Calculated properties

* indium gallium zinc oxide (InGaZnO4) in #10, V(O)-V(Ga) associate, alloy in an ordered configuration: HSE06 (remark: v_Ga(-2) can rearrange into a lower defect; v_Ga can rearrange into a lower defect) pairing energy (energy released on pairing) for V(Ga)′′ + V(O)•• → (V(Ga)–V(O))× 2.61 eV
* 2H-MoS2, V(S)-V(Mo) associate: HSE06 (remark: v_Mo–v_S(-3) may not be converged) pairing energy (energy released on pairing) for V(Mo)′′ + V(S)′ → (V(Mo)–V(S))′′′ 1.57 eV